First-principles data

1. bilayer AgBiP2S6: r2SCAN+rVV10 normal traction–separation stiffness 58.8 GPa/nm, shear stiffness 17.5 GPa/nm, z_min(upper-layer nuclei) − z_max(lower-layer nuclei) 1.68 Å